crystal	symmetry	theory	remark	total magnetic moment per formula unit [μB]
BiCu3Cr4O12	Im-3	r²SCAN+U	-	6.0
SnO (tin monoxide)	Pca2_1	r2SCAN	-	0.00
Sc11Ni4Ga9	Cmmm	r2SCAN	-	0.00
CsRbAgF6	I-4m2	r2SCAN	the magnetic order is undecided	0.00
Ag3Cu3Mn2O10	C2/m	r²SCAN+U	-	0.00
NaBeN	Pnma	r2SCAN	-	0.00
Ti2NbVO8	Imm2	MS-B86bl	another spin order may be lower	2.00
YbHfO3	Pnma	PBE	-	0.00
CdCuO2	P3m1	LDA	-	0.00
Zr3O2	R-3m	r2SCAN	-	0.00
Hg3S2O7	C2/c	rev-vdW-DF2	-	0.00
GaSiCN	R3m	r2SCAN	-	0.00
ZrNi2Ir	P4/mmm	r2SCAN	-	0.4
Sm2RuOs3	P6_3/mmc	r2SCAN	4f moments left out	0.00
Cu2S (copper(I) sulfide)	P6_122	HSE06	-	0.00
In2TeS4	I4/m	r²SCAN+rVV10	-	0.00